Simulation summary

CsMn2B2 in I4/mmm, #139 by MACE-MPA-0 (machine-learned potential) → conventional cell volume 191.7 Å³, number of atoms in the cell 10
LaYAl4 in F-43m, #216 by r²SCAN → conventional cell volume 512.9 Å³, number of formula units Z 4
Zr3SiO8 in I-42m, #121 by GGA-PBEsol → conventional cell volume (Z = 2) 254.8 Å³, volume per atom 10.62 Å³
Zn2SSe in R3m, #160 by GGA-PBEsol → conventional cell volume (hexagonal axes) 248.3 Å³, number of formula units Z 3
Mg2HfSnN4 in P2/m, #10 by r²SCAN → conventional cell volume (8 atoms) 89.92 Å³, volume per atom 11.24 Å³
Fe2Ir3 in R-3m, #166 by r²SCAN → conventional cell volume (hexagonal axes) 203.1 Å³, number of atoms in the cell 15
MgZnAg4Si2S8 in Amm2, #38 by PET-MAD-S 1.6 (machine-learned potential) → conventional cell volume (32 atoms) 678.7 Å³
Cu4ZnO3 in P2/m, #10 by r²SCAN → conventional cell volume 358.4 Å³, number of atoms in the cell 32, volume per atom 11.20 Å³
Sc2Pt4GaSi in Amm2 by r²SCAN → conventional cell volume (Z = 2) 258.7 Å³
NiZn2O3 in Cm, #8 by SevenNet-l3i5 (machine-learned potential) (remark: not the ground state) → conventional cell volume (Z = 2) 149.1 Å³
ScHfTi in P-6m2, #187 by r²SCAN → conventional cell volume (Z = 1) 62.64 Å³
CaMgIn in P-62m, #189 by r²SCAN → conventional cell volume (Z = 3) 246.7 Å³, volume per atom 27.41 Å³
Hf2Zn in I4/mmm, #139 by GGA-PBE → conventional cell volume 119.3 Å³, number of atoms in the cell 6
ThCr2Si2-type LaCo2Si2 by r²SCAN → conventional cell volume (10 atoms) 162.1 Å³
Co2PdNi in R-3m, #166 by GGA-PBEsol → conventional cell volume (hexagonal axes, Z = 6) 278.8 Å³
AgPt3AlGa in Pmc21 by r²SCAN → conventional cell volume (Z = 2) 181.6 Å³
Cu2SnTe3 in Imm2 by PET-OMat-S (machine-learned potential) → conventional cell volume (12 atoms) 352.8 Å³
MnNbO4 in Cmmm, #65 by LDA (remark: not the ground state; doubtful) → conventional cell volume (Z = 2) 121.8 Å³
TiMnAuP in Pm, #6 by r2SCAN+rVV10 → conventional cell volume 1270 Å³, number of formula units Z 20
KTlCl in Cmcm, #63 by r2SCAN+rVV10 → conventional cell volume (24 atoms) 748.8 Å³
MoReGaC in P-3m1, #164 by PET-OMat-S (machine-learned potential) → conventional cell volume (8 atoms) 105.3 Å³
Mg2Rh5ZnAs2 in P4/mbm, #127 by r²SCAN → conventional cell volume 304.0 Å³, number of formula units Z 2
Sc6PtAl2 in P-62m, #189 by GGA-PBEsol → conventional cell volume 187.7 Å³, number of atoms in the cell 9
Ru in R-3m by r²SCAN → conventional cell volume (hexagonal axes, 9 atoms) 121.8 Å³